Calculated properties

Calculations on AgAu3In [P21/m] with r2SCAN meta-GGA yield a volume-normalized absorption cross section of a small nanosphere in water (400–700 nm) of 22 μm²/μm³ and a volume-normalized absorption cross section of a small nanosphere in water (700–1350 nm) of 1.8 μm²/μm³.
With r2SCAN meta-GGA, we obtain for Ga4N3As [P3m1] (+3% uniaxial strain along [1-100]) a wavenumber of the lowest-lying optical phonon at the Brillouin zone centre (negative if imaginary) of 58.16 cm⁻¹.
Calculations on LaAgIn6 [P4/mmm] with r2SCAN meta-GGA yield an imaginary dielectric function ε2 (interband only) at 3 eV of 16 and an imaginary dielectric function ε2 (interband only) at 5 eV of 3.8.
Calculations on a Pbam Ru5Si3 (100)/P-3m1 MgBr2 (0001) stack with r2SCAN+rVV10 yield a shortest interatomic distance across the interface of 2.67 angstrom and an interface dipole Δ of 1.01 eV.
Calculations on Ca3Ag6Sn5 [Immm] with r2SCAN meta-GGA yield an imaginary dielectric function ε2 (interband only) at 3 eV of 14 and an imaginary dielectric function ε2 (interband only) at 5 eV of 5.8.
Calculations on a P63/mmc Co (0001)/R-3c Ga2O3 (0001) stack with r2SCAN+rVV10 (remark: this method failed a lab check: work of separation) yield a work of separation per unit area of 1.40 J m⁻².
Calculations on an I41/a CaWO4 (112)/Fm-3m CaF2 (111) stack with r2SCAN+rVV10 yield a work of separation per unit area of 0.93 J m⁻², a shortest interatomic distance across the interface of 2.17 angstrom and an interface dipole Δ of -0.31 eV.
With r2SCAN+rVV10, we obtain for SrHfAs2 [R3m] a Hf 5d orbital occupancy per atom of 2.7, an As 4s orbital occupancy per atom of 1.6, a normalized first moment of the occupied As 4s projected density of states about EF of -10.60 eV, an As 4p orbital occupancy per atom of 4.2 and a normalized first moment of the occupied As 4p projected density of states about EF of -2.55 eV.